We ran r²SCAN on tetragonal La2NiIr3Sb4 (P-4m2, No. 115) and found that its formation energy relative to the convex hull is 26 meV atom⁻¹, its cohesive energy is 5.15 eV/atom, its N(E_F) is 0.64 per eV per atom, its γ_bare is 15.2 mJ/(mol K²), its density is 10.71 g cm⁻³ and its formation energy with SOC is -0.734 eV/atom. We ran r²SCAN on tetragonal Ti2Co2Zn (P4/mbm, No. 127) and found that its formation energy relative to the convex hull is 143 meV atom⁻¹, its cohesive energy is 4.28 eV/atom, its N(E_F) is 0.86 per eV per atom, its γ_bare is 10.15 mJ/(mol K²) and its density is 6.88 g cm⁻³. We ran PBEsol+DMFT on orthorhombic TiC (titanium carbide) (Immm, No. 71) (in the unit cell of TiB) and found that its linear specific heat coefficient γ is 0.692 mJ/(mol K²). When unstrained TiC (B1 (NaCl type), Fm-3m) is measured, the Sommerfeld coefficient is 0.51 mJ/(mol K²). When hexagonal SrAu5 (P6/mmm, No. 191) is calculated with r²SCAN, the 50 K vibrational entropy is 69.0 J/(mol K), the 100 K vibrational entropy is 148.2 J/(mol K), the 200 K vibrational entropy is 243.6 J/(mol K), the 298 K vibrational entropy is 302.4 J/(mol K), the 600 K vibrational entropy is 405.6 J/(mol K) and the 1000 K vibrational entropy is 481.8 J/(mol K). When tetragonal CrCo3Ni4 (I4/mmm, No. 139) is calculated with r²SCAN, the formation energy relative to the convex hull is 73 meV atom⁻¹, the cohesive energy is 4.48 eV/atom, the N(E_F) is 0.76 per eV per atom, the γ_bare is 14.32 mJ/(mol K²) and the density is 8.91 g cm⁻³. We ran r²SCAN on hexagonal Ca3Mg5Ag (P-62m, No. 189) and found that its formation energy relative to the convex hull is 80 meV atom⁻¹, its cohesive energy is 2.06 eV/atom, its N(E_F) is 0.71 per eV per atom, its γ_bare is 15.12 mJ/(mol K²) and its density is 2.31 g cm⁻³. When ErIr3B2 (P6/mmm) is calculated with r²SCAN (remark: 4f levels left out), the formation energy relative to the convex hull is 5 meV atom⁻¹, the N(E_F) is 0.30 per eV per atom, the γ_bare is 4.20 mJ/(mol K²), the density is 16.01 g cm⁻³ and the formation energy with SOC is -0.751 eV/atom. Measurements on ErIr3B2 (C2/m) find a density of 16.16 g/cm³ (calculated from unit cell, X-ray diffraction). When tetragonal Ba6Bi3O2 (I4/mmm, No. 139) is calculated with r2SCAN+rVV10, the formation energy relative to the convex hull is 64 meV atom⁻¹, the cohesive energy is 4.20 eV/atom, the N(E_F) is 0.54 per eV per atom, the γ_bare is 14.0 mJ/(mol K²), the density is 6.17 g cm⁻³ and the formation energy with SOC is -1.788 eV/atom. We ran r²SCAN on rhombohedral CaInF3 (R3m, No. 160) and found that its constant-volume heat capacity at 50 K is 36.0 J/(mol K), its constant-volume heat capacity at 100 K is 71.0 J/(mol K), its constant-volume heat capacity at 200 K is 103.0 J/(mol K), its constant-volume heat capacity at 298 K is 114.0 J/(mol K), its constant-volume heat capacity at 600 K is 122.0 J/(mol K) and its constant-volume heat capacity at 1000 K is 123.5 J/(mol K). When amorphous Si–Te–Se (34 at.% Si, 29 at.% Te and 37 at.% Se) is calculated with r2SCAN+rVV10 (remark: a learned potential made the glass), the lattice vibrational entropy at 300 K is 4.47 k_B per atom and the zero-point vibrational energy (ZPVE) is 36.2 meV atom⁻¹. We ran r²SCAN on tetragonal TiNi2Si2 (I4/mmm, No. 139) and found that its formation energy relative to the convex hull is 75 meV atom⁻¹, its cohesive energy is 5.31 eV/atom, its N(E_F) is 0.71 per eV per atom, its γ_bare is 8.35 mJ/(mol K²) and its density is 5.78 g cm⁻³. We ran PBEsol+DMFT on the (11-20) surface of CoCu2Al4 (R-3m) (4.1 Å film) and found that its linear specific heat coefficient γ is 43.806 mJ/(mol K²).